Simulation summary

formula; symmetry; theory; E_hull [meV/atom]; atomization energy per atom [eV atom⁻¹]; density of states at the Fermi level [per eV per atom]; band value of the electronic specific heat coefficient [mJ/(mol K²)]; crystallographic density Dx [g/cm3]; formation energy per atom including spin-orbit coupling [eV atom⁻¹]
NbMnIr2 intermetallic; P4/mmm; r2SCAN; 15; 6.51; 0.69; 6.48; 14.93; -0.527